Simulation summary

Compound  Space group  Case  measured  Method  Remark  Result
silver tantalate  R-3c, no. 167  -  AgTaO3 (perovskite type): density = 9.244 g/cm³ (X-ray cell volume)  r²SCAN  -  density 9.23 g/cm³; energy above competing phases -1 meV/atom; cohesive energy 6.10 eV/atom
HgIn2Se2  P-6m2, no. 187  -  -  r2SCAN+rVV10  -  density 6.34 g/cm³; energy above competing phases 54 meV/atom; cohesive energy 2.74 eV/atom
amorphous As33Sb32Te35  -  -  -  r2SCAN+rVV10  a learned potential made the glass  density 5.67 g/cm³
Ti2VSb  P42/mmc, no. 131  -  -  r²SCAN  -  density 6.57 g/cm³
V4NiGa3  P-4m2, no. 115  -  -  r²SCAN  -  density 7.23 g/cm³; energy above competing phases 45 meV/atom; cohesive energy 4.26 eV/atom; states at Fermi level 0.67 per eV per atom
CsCaCo4P4  P4/mmm  no spin  -  r²SCAN  -  density 5.10 g/cm³; cohesive energy 4.21 eV/atom; states at Fermi level 0.686 per eV per atom
LiGe3P3  Pmc21, no. 26  -  -  r²SCAN  -  density 3.64 g/cm³; energy above competing phases 3 meV/atom; cohesive energy 3.55 eV/atom
Ge2As2Te5  R3m, no. 160  -  Ge2As2Te5 (trigonal, P-3m1): density = 6.3 g/cm³ (X-ray density)  rev-vdW-DF2  -  density 6.09 g/cm³; states at Fermi level 0.042 per eV per atom
SrLa15Ni8O24F16  P1, no. 1  -  -  r2SCAN+U  -  density 6.46 g/cm³; energy above competing phases 114 meV/atom
amorphous Ge28Si8Te64  -  -  -  r2SCAN+rVV10  a learned potential made the glass  density 5.148 g/cm³; Young's modulus 21.498 GPa; mean coordination 2.740; mean bond length 2.636 Å; formation energy 0.047 eV/atom
ordered ZrTaSi0.75Ge0.25  I4mm, no. 107  -  -  r²SCAN  -  density 9.425 g/cm³; mean distance to the nearest neighbour 2.748 Å; lattice constant a 5.423 Å; lattice constant c 14.92 Å; mean distance from Ge to its 9 nearest neighbours 2.789 Å; mean distance from Si to its 9 nearest neighbours 2.773 Å
HfMoO4  Pc, no. 7  -  -  r2SCAN+U  -  density 8.86 g/cm³; energy above competing phases 25 meV/atom